BaRuGaP (P4/nmm) by HSE06 -> calculated band gap 0.00 eV
HfOSCl<sub>6</sub> (P2<sub>1</sub>/c) by r2SCAN+rVV10 -> electrons per atom (filled shells, Hf 5d) 2.0, band centre from the valence band top (filled shells, Hf 5d) -2.22 eV, electrons per atom (filled shells, O 2p) 4.7, band centre from the valence band top (filled shells, O 2p) -4.29 eV, electrons per atom (filled shells, S 3p) 2.4, band centre from the valence band top (filled shells, S 3p) -5.51 eV